{"compound": "orthorhombic NbWAgCu", "space_group": "Pmm2", "method": "LDA", "unit cell volume [Å³]": 59.88, "number of atoms in the cell": 4}
{"compound": "orthorhombic Pd3Cu", "space_group": "Pmmm", "method": "HSE03", "volume of the conventional unit cell (4 atoms) [Å³]": 57.37, "volume per atom [Å³]": 14.34}
{"compound": "trigonal SrCu2Te2", "space_group": "P-3m1", "method": "r²SCAN+rVV10", "volume of the unit cell (Z = 1) [Å³]": 125.2}
{"compound": "rhombohedral RbBaCl3", "space_group": "R-3", "method": "HSE06", "volume of the conventional unit cell (hexagonal axes, Z = 6) [Å³]": 1207}
{"compound": "tetragonal InSnP", "space_group": "I4mm", "method": "SCAN+rVV10", "unit-cell volume [Å³]": 138.3, "number of atoms in the cell": 6}
{"compound": "hexagonal Ti3Ni2Zn3", "space_group": "P-62m", "method": "r²SCAN", "unit cell volume (8 atoms) [Å³]": 114.1}
{"compound": "orthorhombic lead(II) oxide (PbO)", "space_group": "Pmn2_1", "method": "rev-vdW-DF2", "unit cell volume [Å³]": 76.30, "number of formula units Z": 2}
{"compound": "tetragonal LiCePO", "space_group": "P4/nmm", "method": "r²SCAN", "unit cell volume [Å³]": 129.0, "number of formula units Z": 2}
{"compound": "rhombohedral CdAlPS", "space_group": "R3m", "method": "r²SCAN", "volume of the conventional unit cell (hexagonal axes, Z = 3) [Å³]": 269.7}
{"compound": "rhombohedral SrCP2", "space_group": "R-3m", "method": "LDA", "unit cell volume (hexagonal axes, 12 atoms) [Å³]": 345.4, "volume per atom [Å³]": 28.78}
{"compound": "orthorhombic Ge3SiO8", "space_group": "Cmmm", "method": "r²SCAN", "unit cell volume [Å³]": 213.8, "number of formula units Z": 2}
{"compound": "B2 AuMg", "space_group": "Pm-3m", "method": "MS2", "unit cell volume (2 atoms) [Å³]": 34.67}
{"compound": "hexagonal PrMgGa", "space_group": "P-62m", "method": "GGA-PBEsol", "unit cell volume [Å³]": 215.2, "number of formula units Z": 3, "volume per atom [Å³]": 23.91}
{"compound": "tetragonal In5AlAs6", "space_group": "P-4m2", "method": "GGA-PBEsol", "unit-cell volume [Å³]": 326.7, "number of atoms in the cell": 12, "volume per atom [Å³]": 27.23}
{"compound": "monoclinic RhSb3Se3S5", "space_group": "Cm", "method": "r²SCAN+rVV10", "unit-cell volume [Å³]": 557.9, "number of formula units Z": 2}
{"compound": "C7H7NO2Se4", "space_group": "P21/c", "method": "rVV10", "unit cell volume (Z = 4) [Å³]": 1083, "volume per atom [Å³]": 12.90}
{"compound": "cubic KAg3S2", "space_group": "Fd-3m", "method": "r²SCAN", "unit cell volume (96 atoms) [Å³]": 2253}
{"compound": "tetragonal Hg2TiSe4", "space_group": "I-4", "method": "GGA-PBEsol", "conventional cell volume (Z = 2) [Å³]": 372.0}
{"compound": "monoclinic ordered Hf1.5Zr0.5TiN2", "space_group": "Cm", "method": "r²SCAN", "conventional cell volume (20 atoms) [Å³]": 262.0}
{"compound": "monoclinic Y4Ni4Ga", "space_group": "C2/m", "method": "MACE-MPA-0 (machine-learned potential)", "volume of the unit cell [Å³]": 353.3, "number of formula units Z": 2, "volume per atom [Å³]": 19.63}
{"compound": "Co5H3", "space_group": "C2/m", "method": "GGA-PBE", "unit cell volume (Z = 2) [Å³]": 119.8}
{"compound": "Ba2TlPCl2", "space_group": "P-6m2", "method": "LDA", "volume of the unit cell [Å³]": 190.9, "number of atoms in the cell": 6, "volume per atom [Å³]": 31.82}
{"compound": "orthorhombic Fe9Zn2Cd", "space_group": "Cmmm", "method": "PET-OMat-S (machine-learned potential)", "cell volume V [Å³]": 276.1, "number of atoms in the cell": 24, "volume per atom [Å³]": 11.50}
{"compound": "cubic PtBe4Zn", "space_group": "F-43m", "method": "r²SCAN", "unit cell volume [Å³]": 232.3, "number of atoms in the cell": 24}